[GGA-PBEsol] Y2Fe3Al (R-3m): unit cell volume (hexagonal axes, 18 atoms) = 289.0 Å³
[r²SCAN] KPrO2 (R-3m): unit cell volume (hexagonal axes, Z = 3) = 218.0 Å³
[PBE+D3(BJ)] W2S3Se (C2/m): unit cell volume = 433.7 Å³, number of formula units Z = 4, volume per atom = 18.07 Å³
[r²SCAN] CaPd2AsP3 (Imm2): unit cell volume = 277.7 Å³, number of formula units Z = 2
[r2SCAN+rVV10] Sn2CSi (R3m): unit cell volume (hexagonal axes) = 461.6 Å³, number of atoms in the cell = 24
[PET-MAD-S 1.6 (machine-learned potential)] SiSn (P3m1): unit cell volume (8 atoms) = 218.8 Å³
[GGA-PBEsol] Zr6NO (R-3): unit cell volume (hexagonal axes, 24 atoms) = 421.3 Å³, volume per atom = 17.55 Å³
[r2SCAN+rVV10] K2Sc2Bi2S (I4/mmm): unit cell volume = 433.2 Å³, number of formula units Z = 2
[r²SCAN] CuGeNO (Pmmn): unit cell volume = 82.44 Å³, number of atoms in the cell = 8
[r²SCAN] SnSiO3 (R-3): unit cell volume (hexagonal axes, Z = 6) = 418.9 Å³, volume per atom = 13.96 Å³
[GGA-PBEsol] α-Cs2CdI4: unit cell volume (14 atoms) = 665.4 Å³
[MACE-MPA-0 (machine-learned potential)] LaRu3Si2 (P6/mmm): unit cell volume = 101.8 Å³, number of formula units Z = 1, volume per atom = 16.97 Å³
[r²SCAN] Sc5In2Bi (I4/mcm): unit cell volume (32 atoms) = 762.6 Å³
[HSE] MgSc2ZrO (P4/mmm): unit cell volume (5 atoms) = 89.26 Å³
[HSE] V2MoMn (Pmma): unit cell volume (8 atoms) = 102.6 Å³, volume per atom = 12.83 Å³
[r²SCAN] LiCa2SbO (P4/mmm): unit cell volume (5 atoms) = 99.44 Å³
[SevenNet-0 (machine-learned potential)] HfNiGe (P63mc): unit cell volume (6 atoms) = 94.18 Å³, volume per atom = 15.70 Å³
[DFT-LDA] ordered GaSe0.5S0.5 (Cm): unit cell volume (16 atoms) = 353.9 Å³, volume per atom = 22.12 Å³
[HSE] Ga2STe2 (Imm2): unit cell volume (Z = 2) = 293.7 Å³
[r2SCAN+rVV10] ZrMoS4 (P-6m2): unit cell volume = 121.3 Å³, number of formula units Z = 1, volume per atom = 20.21 Å³
[GGA-PBEsol] Pt3CoGe2Si2 (Pm): unit cell volume (Z = 1) = 116.7 Å³
[GGA-PBE] fluorite-type LuH2: unit cell volume = 126.5 Å³, number of atoms in the cell = 12
[HISS] WMoNiAl (F-43m): unit cell volume = 223.8 Å³, number of atoms in the cell = 16, volume per atom = 13.99 Å³
[r²SCAN] KRbS (P6_3/mmc): unit cell volume (6 atoms) = 186.8 Å³
[GGA-PBEsol] Sr2HfZrO6 (Amm2): unit cell volume = 279.4 Å³, number of atoms in the cell = 20, volume per atom = 13.97 Å³
[DFT-LDA] MgPdInSn (P3m1): unit cell volume (Z = 1) = 88.38 Å³, volume per atom = 22.09 Å³
[GGA-PBEsol] TaW2N3 (Amm2): unit cell volume = 123.3 Å³, number of atoms in the cell = 12, volume per atom = 10.27 Å³
[r2SCAN+rVV10] CsBaP (F-43m): unit cell volume = 491.0 Å³, number of formula units Z = 4, volume per atom = 40.92 Å³
[r2SCAN+rVV10] K2HgTe2 (C2/m): unit cell volume = 409.1 Å³, number of formula units Z = 2, volume per atom = 40.91 Å³
[r2SCAN+rVV10] Cu2TaPN4 (I-4): unit cell volume = 174.6 Å³, number of formula units Z = 2, volume per atom = 10.91 Å³
[GGA-PBEsol] HfSe (I4_1md): unit cell volume (8 atoms) = 151.0 Å³
[r²SCAN] Na6Si3OS8 (P2_1/c): unit cell volume (72 atoms) = 1567 Å³